{"compound": "NiCs2H5", "space_group": "P4/mmm", "method": "DFT-HSE06", "unit-cell volume [Å³]": 153.6, "number of formula units Z": 1}
{"compound": "Ni8Co3", "space_group": "C2/m", "method": "DFT-r2SCAN", "unit-cell volume (22 atoms) [Å³]": 232.6, "volume per atom [Å³]": 10.57}
{"compound": "ZrTlLiF6", "space_group": "P312", "method": "r2SCAN+rVV10", "unit-cell volume [Å³]": 149.5, "number of formula units Z": 1, "volume per atom [Å³]": 16.61}
{"compound": "Sn2BaCs2O6", "space_group": "I4/mmm", "method": "DFT-r2SCAN", "unit-cell volume (22 atoms) [Å³]": 417.1}